At the r2SCAN+U level, FrFe2Cl7 (space group P2/c) shows a unit cell volume (Z = 2) of 547.8 Å³.

According to PET-OMAD-S (machine-learned potential), delafossite copper(I) aluminate (space group R-3m) has a unit cell volume (hexagonal axes, 12 atoms) of 119.0 Å³ and a volume per atom of 9.920 Å³.

At the r2SCAN+rVV10 level, SnBa2Se2S2 (space group Ama2) shows a unit cell volume (28 atoms) of 878.1 Å³.

At the PET-MAD-S 1.6 (machine-learned potential) level, AgLaSr2F8 (space group I4/mmm) shows a unit cell volume (24 atoms) of 383.9 Å³.

According to SevenNet-0 (machine-learned potential), Mo2Ti3 (space group R-3m) has a unit cell volume (hexagonal axes, Z = 3) of 241.1 Å³.

According to DFT-LDA, tin(IV) oxide (space group C2/c) has a unit cell volume (24 atoms) of 373.8 Å³.

According to r2SCAN+U, RaCo(SO4)2 (space group P-1) has a unit cell volume of 173.4 Å³ and a number of atoms in the cell of 12.

According to DFT (r2SCAN), NiScGe2 (space group Cmcm) has a unit cell volume of 258.6 Å³ and a number of atoms in the cell of 16.

At the DFT (PBE) level, KMnFeF6 (space group F-43m) shows a unit cell volume of 536.0 Å³ and a number of formula units Z of 4.

At the rSCAN level, AuRbC2 (space group P4/mmm) shows a unit cell volume (Z = 1) of 105.2 Å³.

At the TM level, FeBi2 (space group I4/mcm) shows a unit cell volume of 267.3 Å³ and a number of formula units Z of 4.

According to r2SCAN+rVV10, PdErSb (space group F-43m) has a unit cell volume (Z = 4) of 273.4 Å³ and a volume per atom of 22.78 Å³.